{"compound": "CuAlSiSe4", "space_group": "P222", "method": "HSE06+D3", "unit-cell volume [Å³]": 152.1, "number of formula units Z": 1}
{"compound": "NbMoTiVSi4", "space_group": "Pmm2", "method": "GGA-PBEsol", "unit-cell volume [Å³]": 115.2, "number of atoms in the cell": 8}
{"compound": "Mn2F7 (manganese fluoride)", "space_group": "P-1, #2", "method": "r2SCAN+rVV10", "volume of the conventional unit cell [Å³]": 210.2, "number of formula units Z": 2}
{"compound": "Mn2Al3Si2 (manganese aluminum silicide)", "space_group": "Cm, #8", "method": "r²SCAN", "unit cell volume (Z = 2) [Å³]": 184.5}
{"compound": "V6SnSb (vanadium tin antimonide)", "space_group": "Pm-3, #200", "method": "r²SCAN", "volume of the unit cell [Å³]": 119.1, "number of atoms in the cell": 8, "volume per atom [Å³]": 14.89}
{"compound": "Ca3MgHg4As4 (calcium magnesium mercury arsenide)", "space_group": "P1, #1", "method": "r²SCAN", "volume of the unit cell (12 atoms) [Å³]": 304.5}
{"compound": "VO2", "space_group": "Pnma", "method": "MACE-MPA-0 (machine-learned potential)", "remark": "doubtful: it relaxed to a cell whose proportions differ from the given one's by over 8%", "conventional cell volume (12 atoms) [Å³]": 199.4}
{"compound": "Zr-Nb-Bi compound ZrNb2Bi", "space_group": "P4/nmm, #129", "method": "r²SCAN", "volume of the conventional unit cell [Å³]": 182.8, "number of formula units Z": 2}